We ran PBEsol+DMFT on the (100) surface of SrLaCo in Cmcm (3.9 Å film) (remark: doubtful: a label or description may not fit the structure that was computed) and found that its quasiparticle mass renormalization is 1.113.